First-principles data

Compound; Space group; Functional; Result
Cd2MgO3; Cc; r2SCAN; "highest linear electro-optical (Pockels) coefficient 5.25 pm/V; maximum n³r 49.2 pm/V; maximum electro-optic figure of merit n³r/ε (ε along the field) 5.60 pm/V"
AlAs8Ga7; F-43m; r2SCAN; "highest linear electro-optical (Pockels) coefficient 2.46 pm/V; maximum n³r 91.4 pm/V; maximum electro-optic figure of merit n³r/ε (ε along the field) 6.98 pm/V; index of refraction (n) 3.335"
Rb3Ta(O2)4; I-42m; r2SCAN; "highest linear electro-optical (Pockels) coefficient 1.71 pm/V; maximum n³r 7.18 pm/V; maximum electro-optic figure of merit n³r/ε (ε along the field) 0.63 pm/V"
AgO4VZn; I-4; r2SCAN; "highest linear electro-optical (Pockels) coefficient 3.76 pm/V; maximum n³r 28.3 pm/V; maximum electro-optic figure of merit n³r/ε (ε along the field) 3.52 pm/V"